Calculated properties

* Ca4Po3Te (space group Pm-3m): r2SCAN+D3(BJ)-ATM unit cell volume (Z = 1) 269.6 Å³